PBEsol run on InHgI (F4̄3m, No. 216) finished: lowest optical phonon at the zone centre (negative if imaginary) = 39.82 cm⁻¹, mean electronic relative permittivity = 9.268, long-wavelength refractive index (mean over directions) = 3.044, birefringence (extraordinary less ordinary index) = 0.000
r²SCAN+rVV10 run on SnCaS₃ (P2₁/c, No. 14) finished: energy above hull = 106 meV/atom, cohesive energy = 4.18 eV/atom, density = 3.29 g/cm³, formation energy with spin-orbit coupling = -1.198 eV/atom
r²SCAN with HSE06 band edges run on stannite-type ZnCu₂GeSe₄, point defect Sb_Ge finished: unpaired electrons (charge +1) = 0.00, unpaired electrons (charge 0) = 1
r2SCAN run on AlCo₂ (Cmmm, No. 65) finished: net moment = 0.92 μB per atom